First-principles data

When AgGa3(BO3)4 [R32] is calculated with r2SCAN meta-GGA, the total magnetic moment per formula unit is 2.0 μB.
We ran HSE06 hybrid DFT on Na2CaSbH [P4/mmm] and found that its magnetic moment is 0.00 μB/formula unit.